Simulation summary

crystal & space group & case & theory & result \\
\hline
Cr4MoW & F-43m & 1/1 SL & PBEsol+DMFT & electronic specific heat coefficient C_el/T 28.050 mJ/(mol K²) \\
Am2RaS5Zn & I4/mcm & - & r²SCAN & E_hull 33 meV/atom; atomisation energy per atom 4.30 eV atom⁻¹; N(E_F) 0.62 per eV per atom; γ_bare 13.14 mJ/(mol K²); mass per unit volume 7.37 g/cc; SOC-corrected formation energy -1.855 eV atom⁻¹ \\